{"formula": "Tl3Bi3PaSe8", "sg": "#166", "xc": "r²SCAN+rVV10", "energy above hull [meV/atom]": 21, "cohesive energy [eV/atom]": 3.59, "density [g/cm³]": 7.46, "formation energy with spin-orbit coupling [eV/atom]": -0.634}
{"formula": "Ba3BeON2", "sg": "P4/mmm", "xc": "r²SCAN", "energy above hull [meV/atom]": 32, "cohesive energy [eV/atom]": 4.58, "density [g/cm³]": 5.33}